At the DFT (r2SCAN) level, Au7Ag [Fm-3m] shows an average DOS within approximately ±0.2 eV of the Fermi level of 0.287 states/eV per atom.